tetragonal Y2Ni3PtGa4 in #115 by r²SCAN => colour CIELAB (L*) 78, colour CIELAB (a*) 2, colour CIELAB (b*) 1, colour CIELAB (C*) 2
rhombohedral Zr3ON in #148 by r²SCAN => colour CIELAB (L*) 73, colour CIELAB (a*) 3, colour CIELAB (b*) 4, colour CIELAB (C*) 5
tetragonal Zr4AgZn in #123 by r²SCAN => colour CIELAB (L*) 79, colour CIELAB (a*) 1, colour CIELAB (b*) -4, colour CIELAB (C*) 4
Sr2Zn3Ge in Pmm2 by r²SCAN => colour CIELAB (L*) 76, colour CIELAB (a*) -6, colour CIELAB (b*) 17, colour CIELAB (C*) 18
Zr5Sb4 in P63/mcm by r²SCAN => colour CIELAB (L*) 73, colour CIELAB (a*) 5, colour CIELAB (b*) 5, colour CIELAB (C*) 7
Ta2Pd6Pt in C2/m by r²SCAN => colour CIELAB (L*) 79, colour CIELAB (a*) 1, colour CIELAB (b*) 1, colour CIELAB (C*) 1
tetragonal Cu12Al3Si in #123 by r²SCAN => colour CIELAB (L*) 79, colour CIELAB (a*) 14, colour CIELAB (b*) 5, colour CIELAB (C*) 15
orthorhombic Ag7Zn5Sn in #44 by r²SCAN => colour CIELAB (L*) 90, colour CIELAB (a*) 0.00, colour CIELAB (b*) 0.00, colour CIELAB (C*) 0.00
orthorhombic Ti3C2 in #70 by r²SCAN => colour CIELAB (L*) 71, colour CIELAB (a*) 3, colour CIELAB (b*) 2, colour CIELAB (C*) 4
WCrCo2 in P4/mmm by r²SCAN => colour CIELAB (L*) 84, colour CIELAB (a*) -2, colour CIELAB (b*) 2, colour CIELAB (C*) 3
hexagonal MgTi3 in #187 by r²SCAN => colour CIELAB (L*) 79, colour CIELAB (a*) 5, colour CIELAB (b*) 2, colour CIELAB (C*) 5
ZrFe4Ir in F-43m by r²SCAN => colour CIELAB (L*) 81, colour CIELAB (a*) 1, colour CIELAB (b*) 4, colour CIELAB (C*) 4
hexagonal MgHf4InN2 in #187 by r²SCAN => colour CIELAB (L*) 76, colour CIELAB (a*) -1, colour CIELAB (b*) -4, colour CIELAB (C*) 4
rhombohedral BaSr3Pd8 in #160 by r²SCAN => colour CIELAB (L*) 80, colour CIELAB (a*) -7, colour CIELAB (b*) 12, colour CIELAB (C*) 14
rhombohedral Hf2CAs in #160 by r²SCAN => colour CIELAB (L*) 69, colour CIELAB (a*) -1, colour CIELAB (b*) -2, colour CIELAB (C*) 3
orthorhombic Fe6RhPd in #65 by r²SCAN => colour CIELAB (L*) 80, colour CIELAB (a*) 2, colour CIELAB (b*) 4, colour CIELAB (C*) 4
monoclinic Mg2Cu3Au4 in #12 by r²SCAN => colour CIELAB (L*) 86, colour CIELAB (a*) 7, colour CIELAB (b*) 13, colour CIELAB (C*) 15
hexagonal LaPdPtIn in #187 by r²SCAN => colour CIELAB (L*) 69, colour CIELAB (a*) 10, colour CIELAB (b*) -2, colour CIELAB (C*) 10
hexagonal CaPt2Zn3 in #191 by r²SCAN => colour CIELAB (L*) 83, colour CIELAB (a*) 5, colour CIELAB (b*) 17, colour CIELAB (C*) 17
orthorhombic YPd5Sn2 in #71 by r²SCAN => colour CIELAB (L*) 77, colour CIELAB (a*) 1, colour CIELAB (b*) 5, colour CIELAB (C*) 5
rhombohedral Sc4AuZnGa2 in #166 by r²SCAN => colour CIELAB (L*) 75, colour CIELAB (a*) 1, colour CIELAB (b*) 1, colour CIELAB (C*) 2
orthorhombic Co5Zn3 in #65 by r²SCAN => colour CIELAB (L*) 83, colour CIELAB (a*) 1, colour CIELAB (b*) 4, colour CIELAB (C*) 4
orthorhombic SrPt5Si2 in #71 by r²SCAN => colour CIELAB (L*) 78, colour CIELAB (a*) 3, colour CIELAB (b*) 0.00, colour CIELAB (C*) 3
rhombohedral Sr2CaPt7Si2 in #166 by r²SCAN => colour CIELAB (L*) 79, colour CIELAB (a*) 3, colour CIELAB (b*) 4, colour CIELAB (C*) 5
tetragonal SrY2Pd3 in #123 by r²SCAN => colour CIELAB (L*) 78, colour CIELAB (a*) 1, colour CIELAB (b*) 16, colour CIELAB (C*) 16
hexagonal ScIr4B in #191 by r²SCAN => colour CIELAB (L*) 83, colour CIELAB (a*) 0.00, colour CIELAB (b*) 6, colour CIELAB (C*) 6
monoclinic La3Pt7Si4 in #12 by r²SCAN => colour CIELAB (L*) 75, colour CIELAB (a*) -2, colour CIELAB (b*) -1, colour CIELAB (C*) 2
Pd6Au2In in C2/m by r²SCAN => colour CIELAB (L*) 83, colour CIELAB (a*) 0.00, colour CIELAB (b*) 5, colour CIELAB (C*) 5
monoclinic Sc3Pd2Si4 in #12 by r²SCAN => colour CIELAB (L*) 76, colour CIELAB (a*) 0.00, colour CIELAB (b*) 5, colour CIELAB (C*) 5
hexagonal CsMo3Te3 in #176 by r2SCAN+rVV10 => colour CIELAB (L*) 68, colour CIELAB (a*) 0.00, colour CIELAB (b*) -3, colour CIELAB (C*) 3
hexagonal LaMgPt in #189 by r²SCAN => colour CIELAB (L*) 81, colour CIELAB (a*) -4, colour CIELAB (b*) 17, colour CIELAB (C*) 18
orthorhombic Ni2Ge3 in #62 by r²SCAN => colour CIELAB (L*) 79, colour CIELAB (a*) 1, colour CIELAB (b*) 0.00, colour CIELAB (C*) 1